DFT results

[DFT (r2SCAN)] orthorhombic lanthanum manganese tin selenide (La2MnSnSe5) [Cmc21]: Neel temperature = 37 K, mean field temperature = 209 K, Curie Weiss temperature = -225 K, magnon bandwidth = 23 meV, fastest magnon speed = 15 km/s
[DFT (r2SCAN)] orthorhombic CaPd6In5 intermetallic [Cmmm]: nearest neighbours (Pd–In) = 2.76 Å, nearest neighbours (Ca–Pd) = 2.92 Å
[DFT (r2SCAN)] fluorite-type PtSn2 [Fm-3m], at 300 K: median free path (heat carriers) = 9.0 nm, median speed (heat carriers) = 1.6 km/s, median lifetime (heat carriers) = 5.7 ps
[r2SCAN+rVV10] cubic cesium yttrium indium iodide (Cs2YInI6) [Fm-3m]: energy above hull = 54 meV/atom, cohesive energy = 3.18 eV/atom, density = 4.19 g/cm³, formation energy with spin-orbit coupling = -1.432 eV/atom
[DFT (PBEsol)] hexagonal Mg2Ga intermetallic [P-62m]: density of states within about 0.2 eV of the Fermi level = 0.313 states/eV per atom
[DFT (r2SCAN)] tetragonal Li2HfTiIr2Sn2 [P-4m2]: energy above hull = 4 meV/atom, cohesive energy = 5.15 eV/atom, density = 11.16 g/cm³, formation energy with spin-orbit coupling = -0.776 eV/atom
[DFT (r2SCAN)] Nb4FeSi [P4/mcc]: formation energy = -0.26 eV per atom
[hybrid DFT (HSE06)] BaSi2 [P4332], +1% uniaxial strain along [001]: lowest optical phonon at the zone centre (negative if imaginary) = 55.99 cm⁻¹